r2SCAN+U gives AgCrF₆ in P1̄, no. 2 an electron effective mass of 5.70 m0.
r2SCAN gives ScZr₂Ir in Immm, no. 71 a Zr quadrupolar coupling constant C_Q (absolute value) of 42.6 MHz and a highest Zr NQR frequency of 12.5 MHz.
r2SCAN gives Ti₆GaAs₂ in P6̄2m, no. 189 a partial DOS of Ti 3d states at E_F per eV and Ti atom of 0.48, a partial DOS of Ga 4s states at E_F per eV and Ga atom of 0.007, a partial DOS of Ga 4p states at E_F per eV and Ga atom of 0.047, a partial DOS of As 4s states at E_F per eV and As atom of 0.001 and a partial DOS of As 4p states at E_F per eV and As atom of 0.046.
r2SCAN+rVV10 shifted to the HSE06 gap gives C₁₂H₁₂Br₂CdN₂O₂ in P1̄, no. 2 a long-wavelength index of refraction of 1.88, an electronic contribution to the dielectric constant of 3.53, an index of refraction at 589 nm of 1.94, a long-wavelength Δn of 0.353, a Δn at 589 nm of 0.426 and an Abbe value of 18.
r2SCAN+rVV10 with HSE06 band edges predicts that cadmium-site lithium in ordered Cd₀.₅Zn₀.₅Se in P4̄m2, no. 115 (in the growth environment that most promotes this defect) has an E_form at the VBM (q = +1) of 1.29 eV, an E_form at the VBM (q = 0) of 0.98 eV and an E_form at the VBM (q = -1) of 1.06 eV.
r2SCAN predicts that HfTi2O6 in Pbcn has a density ρ of 6.52 g/cm³, an energy above the convex hull of competing phases of 9 meV/atom and a cohesive energy of 7.12 eV per atom.
r2SCAN+rVV10 predicts that BiTeCl in P3m1 has an exfoliation energy per unit area of 16.0 meV/Å^2, an E_exf of 84 meV/atom, an electrostatic potential step across the monolayer of 0.97 eV and a monolayer thickness t (top to bottom atomic plane) of 3.37 angstrom.
r2SCAN gives Ti2Co2IrPtAl2 in P-4m2 an unsigned on-site spin magnetic moment (Co, w/ SOC) of 1.60 μB and a net spin magnetisation including spin-orbit coupling of 0.07 μB per formula unit.